Simulation summary

crystal  symmetry  theory  result
CuRu4Ni3  P2/m  DFT-r2SCAN  conventional cell volume 98.55 Å³; number of formula units Z 1
Bi2SO6  C2/c  DFT-r2SCAN  unit cell volume 472.2 Å³; number of atoms in the cell 36
Zn2Be3O3Te2  P321  DFT-r2SCAN  cell volume 194.8 Å³; number of atoms in the cell 10
SnGe2Si2  Cm  MACE-MPA-0 (machine-learned potential)  volume of the unit cell 482.6 Å³; number of formula units Z 4; volume per atom 24.13 Å³